Simulation summary

Calculations on rhombohedral NbC (R3m) with PBEsol yield a unit cell volume (hexagonal axes, 42 atoms) of 578.1 Å³.
Calculations on orthorhombic AlPtLu (Pnma) with r2SCAN yield a unit-cell volume of 224.4 Å³ and a number of atoms in the cell of 12.
Calculations on orthorhombic TaY3O7 (Cmcm) with SevenNet-0 (machine-learned potential) yield a unit cell volume of 595.8 Å³ and a number of formula units Z of 4.
Calculations on triclinic SnHgCuNaSSe3 (P1) with PBEsol yield a volume of the unit cell of 207.8 Å³ and a number of formula units Z of 1.
With PBEsol, we obtain for monoclinic MnBiSe3 (P21/m) a cell volume V (10 atoms) of 230.5 Å³.
Calculations on rhombohedral Mg4BaSb2Te2 (R-3m) with rev-vdW-DF2 yield a cell volume V (hexagonal axes) of 800.5 Å³, a number of atoms in the cell of 27 and a volume per atom of 29.65 Å³.
Calculations on chalcopyrite BeSiAs2 (I-42d) with CHGNet 0.3.0 (machine-learned potential) yield a unit cell volume of 310.5 Å³, a number of formula units Z of 4 and a volume per atom of 19.40 Å³.
Calculations on rhombohedral HgCaAsCl (R-3m) with SCAN+rVV10 yield a conventional cell volume (hexagonal axes, 24 atoms) of 591.3 Å³.
Calculations on ZrTiCl2 (R3m) with vdW-DF-cx yield a unit cell volume (hexagonal axes) of 246.5 Å³, a number of formula units Z of 3 and a volume per atom of 20.54 Å³.
With PET-MAD-S 1.6 (machine-learned potential), we obtain for monoclinic WLaN3 (P21/m) a cell volume (10 atoms) of 166.5 Å³.
Calculations on 1T-SnS2 with r2SCAN+D3(BJ) yield a cell volume (Z = 1) of 68.86 Å³.
With PBEsol, we obtain for trigonal HfTa2Ge3C6 (P3m1) a unit cell volume (Z = 1) of 159.3 Å³ and a volume per atom of 13.27 Å³.
With PBEsol, we obtain for trigonal MoZr2N3 (P-3m1) a cell volume (6 atoms) of 66.66 Å³.
With LDA, we obtain for Re2O7 (P212121) a unit cell volume (72 atoms) of 943.9 Å³.
With r2SCAN+rVV10, we obtain for ScGe (Cmcm) a cell volume V (8 atoms) of 151.1 Å³.
With PBE, we obtain for YSc2Ga2N5 (R-3m) a conventional cell volume (hexagonal axes, Z = 3) of 343.4 Å³ and a volume per atom of 11.45 Å³.
Calculations on hexagonal PbPtTh (P-62m) with r2SCAN yield a volume of the conventional unit cell of 221.4 Å³ and a number of atoms in the cell of 9.
With PBE, we obtain for L12-ordered Pd3Co a cell volume (4 atoms) of 57.91 Å³ and a volume per atom of 14.48 Å³.
With BEEF-vdW, we obtain for tetragonal Ga2Rh4VMg (P4/mmm) a volume of the conventional unit cell of 114.2 Å³ and a number of atoms in the cell of 8.
With r2SCAN, we obtain for alpha-ZnP2 a unit-cell volume (24 atoms) of 471.4 Å³.
Calculations on TiSi2O6 (C222) with PET-OMat-S+D3(BJ) (machine-learned potential) yield a conventional cell volume (Z = 2) of 284.5 Å³ and a volume per atom of 15.80 Å³.
Calculations on orthorhombic GaRu4Sr2GeAs2 (Amm2) with vdW-DF-cx yield a cell volume V of 380.4 Å³ and a number of formula units Z of 2.
With HSE06, we obtain for tetragonal Ir2MnTa (I-4m2) (remark: not the ground state) a cell volume V (Z = 2) of 120.5 Å³.
Calculations on orthorhombic P2NBr7 (Amm2) with r2SCAN+D4 yield a conventional cell volume (Z = 2) of 701.6 Å³.
Calculations on GeAs4STe6 (P-3m1) with r2SCAN+rVV10 yield a cell volume of 320.7 Å³ and a number of formula units Z of 1.
With HSE06, we obtain for orthorhombic HgBa2AsP (Cmc21) a cell volume V of 631.0 Å³ and a number of atoms in the cell of 20.
Calculations on tetragonal EuPb2AtF5 (P4/nmm) with r2SCAN yield a unit cell volume of 356.2 Å³, a number of formula units Z of 2 and a volume per atom of 19.79 Å³.
With WC, we obtain for rhombohedral Ga2YLaO6 (R32) a unit cell volume (hexagonal axes, Z = 3) of 346.2 Å³ and a volume per atom of 11.54 Å³.
With MACE-MPA-0 (machine-learned potential), we obtain for hexagonal InIrTh (P-62m) a unit cell volume of 205.8 Å³ and a number of formula units Z of 3.
With PBEsol, we obtain for tetragonal Ta2LaGe2 (I4/mmm) a unit cell volume of 201.4 Å³ and a number of atoms in the cell of 10.
With r2SCAN, we obtain for ScSbS (P4/nmm) a volume of the unit cell of 130.9 Å³ and a number of formula units Z of 2.
Calculations on M'-fergusonite TaErO4 with r2SCAN yield a unit cell volume (12 atoms) of 143.6 Å³.